Simulation summary

1. Na2GeN2 in I-42d: HSEsol volume of the unit cell 245.2 Å³, number of formula units Z 4
2. D024 HfPd3 in P63/mmc: OFR2 volume of the unit cell (Z = 4) 248.2 Å³
3. Ga2TeSe in P-6m2: PET-OMAD-S+D3(BJ) (machine-learned potential) volume of the unit cell 203.6 Å³, number of formula units Z 2
4. barium yttrium oxide in Pnma: r2SCAN volume of the unit cell 436.2 Å³, number of atoms in the cell 28
5. intermetallic FePt3 in Pmmm: EAM (force field) volume of the unit cell 55.56 Å³, number of formula units Z 1, volume per atom 13.89 Å³
6. PtGa15Se40 in P1: r2SCAN+rVV10 volume of the unit cell (56 atoms) 1434 Å³
7. HfNiO2F2 in I41md: r2SCAN+U volume of the unit cell (24 atoms) 292.6 Å³
8. Mg2Sn3S5 in R-3m: PET-OMat-S (machine-learned potential) volume of the unit cell (hexagonal axes) 662.0 Å³, number of atoms in the cell 30
9. intermetallic YCo2Al8 in Pbam: r2SCAN volume of the unit cell 692.1 Å³, number of formula units Z 4, volume per atom 15.73 Å³
10. intermetallic Ba6Au3Ga in P21/m: r2SCAN volume of the unit cell (20 atoms) 841.4 Å³
11. ordered Hf0.5Ti0.5N in P2/m: PET-OMat-S (machine-learned potential) volume of the unit cell (12 atoms) 129.0 Å³
12. C6Br4F8N2O6 in P-1: HSE06+D3(BJ) volume of the unit cell 439.3 Å³, number of atoms in the cell 26
13. magnesium rhodium copper antimonide Mg2RhCuSb2 in P-4m2: r2SCAN+rVV10 volume of the unit cell 117.5 Å³, number of atoms in the cell 6, volume per atom 19.58 Å³
14. intermetallic Li8In in I4/mmm: AM05 volume of the unit cell (18 atoms) 345.9 Å³
15. ordered Sr0.5Ca1.5Zn in P4mm: BLYP volume of the unit cell 190.9 Å³, number of atoms in the cell 6
16. RuCs2Br2Cl4 in I4/mmm: PBEsol volume of the unit cell 541.0 Å³, number of atoms in the cell 18
17. Ga4Al4Sb5As3 in P3m1: PET-OMat-S (machine-learned potential) volume of the unit cell 442.1 Å³, number of formula units Z 1
18. intermetallic TiPtAl2 in Fm-3m: EAM (force field) volume of the unit cell (16 atoms) 265.6 Å³
19. intermetallic YCu4In in P63mc: r2SCAN volume of the unit cell 185.4 Å³, number of atoms in the cell 12
20. bismuth tellurochloride in P63mc: PBE+D3(BJ) volume of the unit cell 194.4 Å³, number of formula units Z 2, volume per atom 32.39 Å³
21. L12-ordered Pt3Co: PBE0 volume of the unit cell (Z = 1) 58.68 Å³, volume per atom 14.67 Å³
22. ZrNiAl-type AlPdY: HSEsol volume of the unit cell 174.5 Å³, number of atoms in the cell 9, volume per atom 19.39 Å³
23. KMnInF6 in Imma: PBE+U volume of the unit cell (Z = 4) 684.4 Å³, volume per atom 19.01 Å³
24. MgIr2N6 in Cmmm: r2SCAN volume of the unit cell (Z = 4) 410.3 Å³, volume per atom 11.40 Å³